Cu₆LuN₈ (Fm3̄m) was studied in r2SCAN meta-GGA, where its heat of formation equals 0.61 eV/atom. Within r2SCAN+rVV10, ZnF₂ (110)/SiC (110) [F4̄3m] is found to have a work of separation (WoS) of 1.60 J/m², a shortest interfacial contact distance of 1.64 Å and a potential step due to the interface dipole of -0.455 eV. ordered Hf₀.₅Zr₀.₅Ga (I4₁md) was studied in r2SCAN meta-GGA, where its number of electrons in occupied 4p states per Ga atom equals 2.4 and its DOS-weighted average of E − E_F over occupied Ga 4p states equals -2.57 eV. Seᵢ in WSn₂O₅ (P2₁/c) was studied in the study of a defect in HSE06 (with r2SCAN+rVV10's lattice and size correction), where its HSE06 donor charge transition level below the conduction band minimum equals 1.76 eV, its acceptor transition level of the defect above the valence band maximum (HSE06) equals 2.44 eV and its deepest defect transition level measured from the nearer of the VBM and CBM (HSE06) equals 1.15 eV. Within HSE06+D3, PtN₂O₂ (R3̄m) (under 2 GPa pressure) (remark: without LO-TO splitting) is found to have a highest Γ-point phonon frequency of 2572 cm-1. Within r2SCAN meta-GGA, Zn₂RbF₆ (P3̄1m) is found to have an average partial charge on rubidium by Bader partitioning of 0.94 e, an average partial charge on zinc by Bader partitioning of 1.63 e and an average partial charge on fluorine by Bader partitioning of -0.70 e. Within HISS, YMg₂ (P6/mmm) is found to have a lowest ω_opt(Γ) (< 0 if imaginary) of 123.8 cm-1. Within r2SCAN + spin-orbit coupling, Pt₆Pd₂Rh (C2/m) is found to have a magnetocrystalline anisotropy constant of 2.29 MJ/m³, a magnetic anisotropy ΔE of 1.9 meV per magnetic atom, an anisotropy field B_a of 19 T, a dimensionless magnetic hardness (κ) of 5.51, a theoretical maximum energy product of 19 kJ/m³ and a total spin magnetisation (μ₀M_spin) of 0.31 T. Within HSE06 hybrid DFT, CoSeO₃·H₂O (P2₁/c) is found to have a max abs(m) in Co atomic spheres of 2.62 Bohr magnetons. rutile SnO2 (P42/mnm) (+2.4% uniaxial strain along [100]) was studied in r2SCAN meta-GGA, where its lowest ω_opt(Γ) (< 0 if imaginary) equals 127.3 cm-1, its orientation-averaged phonon thermal conductivity at 300 K equals 43.01 W/m·K, its κ_ph(300 K) perpendicular to the c axis equals 35.91 W/m·K, its c-axis lattice thermal conductivity at 300 K equals 57.22 W/m·K and its mean κ_lat of the monoisotopic crystal at T = 300 K equals 45.43 W/m·K. Measurements on unstrained SnO2 (P42/mnm) find a thermal conductivity of 30.3 W/(m K) (ceramic, 311 K, 98% SnO2, bulk density 6.62 g/cm3). Measurements on unstrained SnO2 (rutile, P42/mnm) find a thermal conductivity of 55 W/(m K) (in the basal plane). Measurements on unstrained SnO2 (tetragonal, P42/mnm) find a thermal conductivity of 51.4 W/(m K) (single crystal, along c, 298 K, laser flash). Within r2SCAN meta-GGA, InLiSiO₄ (Pnma) is found to have a compression modulus of 112 GPa. Au5InF8 (C2/m) was studied in DFT-LDA (remark: doubtful: it includes the strain energy of another functional's geometry), where its heat of formation equals -0.99 eV/atom.